Calculated properties

SrAu2Ge2 [I4/mmm] by r2SCAN, with faces that a learned potential relaxed and DFT didn't → formation energy of a 5 nm nanoparticle from MLIP-relaxed slabs (no DFT relaxation) -0.355 eV/atom